When ordered Ba0.5Ca0.5Pd4B [P6/mmm] is calculated with DFT-r2SCAN, the cell volume V (12 atoms) is 199.8 Å³ and the volume per atom is 16.65 Å³. When Ba3Cd2Sb2Te2 [R-3m] is calculated with r2SCAN+rVV10, the cell volume V (hexagonal axes, 27 atoms) is 996.3 Å³ and the volume per atom is 36.90 Å³. When B3 aluminum antimonide is calculated with PBE+D3, the cell volume V is 236.7 Å³, the number of formula units Z is 4 and the volume per atom is 29.59 Å³. When Y3Sb2Bi [P-3m1] is calculated with DFT-r2SCAN, the cell volume V is 365.7 Å³ and the number of atoms in the cell is 12. When scheelite-type potassium periodate is calculated with DFT-r2SCAN, the cell volume V is 411.8 Å³ and the number of formula units Z is 4. We ran AM05 on Cu2CdSnTe4 [I-42m] and found that its cell volume V is 486.4 Å³ and its number of atoms in the cell is 16. We ran DFT-r2SCAN on Cu2Mn3S4 [Cc] and found that its cell volume V (Z = 4) is 681.8 Å³. When NaSbS2 [R3m] is calculated with DFT-r2SCAN, the cell volume V (hexagonal axes, Z = 3) is 277.7 Å³. We ran EAM (force field) on AgCu3Pt [R3m] and found that its cell volume V (hexagonal axes, 15 atoms) is 202.6 Å³. We ran HSE06+D3(BJ) on AsP3Te6 [Cm] and found that its cell volume V (20 atoms) is 500.8 Å³. When AgAl4Co6Rh5 [Cm] is calculated with PET-OMat-S (machine-learned potential), the cell volume V is 417.9 Å³, the number of atoms in the cell is 32 and the volume per atom is 13.06 Å³. When AcCsTe2 [R-3m] is calculated with DFT-PBEsol, the cell volume V (hexagonal axes) is 532.7 Å³, the number of atoms in the cell is 12 and the volume per atom is 44.39 Å³. When Ag3Br8K3Mg [R-3m] is calculated with r2SCAN+rVV10, the cell volume V (hexagonal axes) is 1336 Å³ and the number of atoms in the cell is 45. We ran r2SCAN+SOC on LaLu5IrTe2 [Amm2] and found that its cell volume V (Z = 2) is 469.3 Å³. We ran DFT-PBEsol on thallium arsenic selenide [R3m] and found that its cell volume V (hexagonal axes, Z = 3) is 584.1 Å³. We ran DFT-PBEsol on NbSi2Zr [Immm] and found that its cell volume V is 132.0 Å³ and its number of formula units Z is 2. We ran DFT-r2SCAN on Mo4NbPt2Ru [P-4m2] and found that its cell volume V is 124.8 Å³ and its number of formula units Z is 1. We ran DFT-PBEsol on vanadium phosphide [I41md] and found that its cell volume V is 102.9 Å³ and its number of formula units Z is 4. We ran DFT-r2SCAN on CaMg2 [P63/mmc] and found that its cell volume V is 339.1 Å³ and its number of atoms in the cell is 12. We ran DFT-r2SCAN on C15 TbMn2 [Fd-3m] and found that its cell volume V is 483.1 Å³ and its number of atoms in the cell is 24. We ran MACE-MPA-0 (machine-learned potential) on BeHg2S2Se [P3m1] and found that its cell volume V is 139.6 Å³ and its number of atoms in the cell is 6. When copper tetracyanonickelate [Cmmm] is calculated with DFT-r2SCAN, the cell volume V is 342.2 Å³ and the number of formula units Z is 2. When AgAl3Co2 [P4/mmm] is calculated with WC, the cell volume V (6 atoms) is 77.69 Å³. When CaFe2Si2 [I4/mmm] is calculated with SOGGA11, the cell volume V (10 atoms) is 163.8 Å³. When cubic Laves phase lanthanum dialuminide is calculated with DFT-r2SCAN, the cell volume V (Z = 8) is 538.1 Å³. We ran DFT-r2SCAN on NdNiP2 [Pnma] and found that its cell volume V (16 atoms) is 285.3 Å³. We ran DFT (LDA) on Sr4Te3 [R-3m] and found that its cell volume V (hexagonal axes, Z = 3) is 793.4 Å³. When BeF2 [Cmcm] is calculated with DFT-r2SCAN, the cell volume V (Z = 4) is 123.4 Å³. When Mo3NbTaTi [Cmm2] is calculated with DFT (LDA), the cell volume V (12 atoms) is 188.6 Å³ and the volume per atom is 15.71 Å³. When magnesium gallium selenide [P-42m] is calculated with DFT-r2SCAN, the cell volume V is 177.5 Å³ and the number of formula units Z is 1. When TiW2MoSi8 [Pmmm] is calculated with r2SCAN+D3(BJ), the cell volume V is 159.6 Å³ and the number of formula units Z is 1. We ran r2SCAN+U+rVV10 on Bi2HfNiO6 [P21/m] and found that its cell volume V is 506.8 Å³, its number of formula units Z is 4 and its volume per atom is 12.67 Å³.